Crystal & Space group & Method & Result \\
\hline
C32H20Cl4Cu2N2O8 & C2/m & r2SCAN+rVV10 & average partial charge on nitrogen by Bader partitioning -1.30 e; average partial charge on hydrogen by Bader partitioning 0.10 e; average partial charge on copper by Bader partitioning 1.20 e; average partial charge on carbon by Bader partitioning 0.28 e; average partial charge on oxygen by Bader partitioning -1.21 e; average partial charge on chlorine by Bader partitioning -0.25 e \\
ScTiAg & Cmcm & r2SCAN & average partial charge on scandium by Bader partitioning 1.35 e; average partial charge on titanium by Bader partitioning -0.06 e; average partial charge on silver by Bader partitioning -1.30 e \\
Zr$_3$Pd$_7$Si$_4$ & C2/m & r2SCAN & average partial charge on zirconium by Bader partitioning 1.71 e; average partial charge on palladium by Bader partitioning -0.77 e; average partial charge on silicon by Bader partitioning 0.07 e \\
anticotunnite Li$_2$O & - & r2SCAN & average partial charge on lithium by Bader partitioning 0.87 e; average partial charge on oxygen by Bader partitioning -1.74 e \\
NaSbBr$_2$F$_4$ & P4$_2$/m & r2SCAN & average partial charge on sodium by Bader partitioning 0.92 e; average partial charge on antimony by Bader partitioning 2.90 e; average partial charge on bromine by Bader partitioning -0.43 e; average partial charge on fluorine by Bader partitioning -0.74 e \\
CsRb3Ag2Bi2 & Pm & r2SCAN+rVV10 & average partial charge on cesium by Bader partitioning 0.67 e; average partial charge on rubidium by Bader partitioning 0.72 e; average partial charge on silver by Bader partitioning -0.35 e; average partial charge on bismuth by Bader partitioning -1.06 e \\
FrLiF$_2$ & C2/c & r2SCAN & average partial charge on francium by Bader partitioning 0.91 e; average partial charge on lithium by Bader partitioning 0.90 e; average partial charge on fluorine by Bader partitioning -0.91 e \\
RbPSe$_3$ & P3$_1$21 & r2SCAN+rVV10 & average partial charge on rubidium by Bader partitioning 0.82 e; average partial charge on phosphorus by Bader partitioning 0.43 e; average partial charge on selenium by Bader partitioning -0.42 e \\
Ca$_5$Au$_2$ & C2/c & r2SCAN & average partial charge on calcium by Bader partitioning 1.18 e; average partial charge on gold by Bader partitioning -2.96 e \\
Ti$_4$IrIn & C2/m & r2SCAN & average partial charge on titanium by Bader partitioning 0.76 e; average partial charge on iridium by Bader partitioning -2.10 e; average partial charge on indium by Bader partitioning -0.93 e \\
Ni$_3$Cu & Cmmm & r2SCAN & average partial charge on nickel by Bader partitioning -0.02 e; average partial charge on copper by Bader partitioning 0.05 e \\
Ca$_3$CoIn$_3$Sn$_2$ & P$\bar{6}$2m & r2SCAN & average partial charge on calcium by Bader partitioning 1.33 e; average partial charge on cobalt by Bader partitioning -0.68 e; average partial charge on indium by Bader partitioning -0.22 e; average partial charge on tin by Bader partitioning -1.33 e \\
SrPdWO6 & P312 & r2SCAN & average partial charge on strontium by Bader partitioning 1.72 e; average partial charge on palladium by Bader partitioning 1.52 e; average partial charge on tungsten by Bader partitioning 3.13 e; average partial charge on oxygen by Bader partitioning -1.06 e \\
MgHf2Pt9 & P4/mmm & r2SCAN & average partial charge on magnesium by Bader partitioning 1.65 e; average partial charge on hafnium by Bader partitioning 2.00 e; average partial charge on platinum by Bader partitioning -0.63 e \\
CaMg$_6$ZnO$_8$ & P4/mmm & r2SCAN & average partial charge on calcium by Bader partitioning 1.48 e; average partial charge on magnesium by Bader partitioning 1.75 e; average partial charge on zinc by Bader partitioning 1.30 e; average partial charge on oxygen by Bader partitioning -1.66 e \\
CuMnCr$_4$S$_8$ & F$\bar{4}$3m & r2SCAN & average partial charge on copper by Bader partitioning 0.63 e; average partial charge on manganese by Bader partitioning 1.27 e; average partial charge on chromium by Bader partitioning 1.40 e; average partial charge on sulfur by Bader partitioning -0.94 e \\
Mg$_2$NiRuGe$_2$ & Ibam & r2SCAN & average partial charge on magnesium by Bader partitioning 1.59 e; average partial charge on nickel by Bader partitioning -0.47 e; average partial charge on ruthenium by Bader partitioning -0.94 e; average partial charge on germanium by Bader partitioning -0.88 e \\
BaCaCuGe$_3$ & Fmmm & r2SCAN & average partial charge on barium by Bader partitioning 1.22 e; average partial charge on calcium by Bader partitioning 1.44 e; average partial charge on copper by Bader partitioning -0.36 e; average partial charge on germanium by Bader partitioning -0.77 e \\
Hf$_3$TaC$_4$ & Cmmm & r2SCAN & average partial charge on hafnium by Bader partitioning 2.05 e; average partial charge on tantalum by Bader partitioning 2.07 e; average partial charge on carbon by Bader partitioning -2.06 e \\
LaY$_5$Al$_3$ & P$\bar{6}$2m & r2SCAN & average partial charge on lanthanum by Bader partitioning 0.52 e; average partial charge on yttrium by Bader partitioning 1.21 e; average partial charge on aluminum by Bader partitioning -2.20 e \\
NiO$_2$ & P6$_3$mc & r2SCAN+U+rVV10 & average partial charge on nickel by Bader partitioning 1.54 e; average partial charge on oxygen by Bader partitioning -0.77 e \\
Sc$_5$Al$_2$As & I4/mcm & r2SCAN & average partial charge on scandium by Bader partitioning 1.21 e; average partial charge on aluminum by Bader partitioning -2.03 e; average partial charge on arsenic by Bader partitioning -2.02 e \\
Sr$_2$Pd$_4$Sn$_3$As & P$\bar{4}$m2 & r2SCAN & average partial charge on strontium by Bader partitioning 1.44 e; average partial charge on palladium by Bader partitioning -0.76 e; average partial charge on tin by Bader partitioning 0.21 e; average partial charge on arsenic by Bader partitioning -0.46 e \\
GdTcSi & P4/nmm & r2SCAN & average partial charge on gadolinium by Bader partitioning 1.39 e; average partial charge on technetium by Bader partitioning -0.77 e; average partial charge on silicon by Bader partitioning -0.62 e \\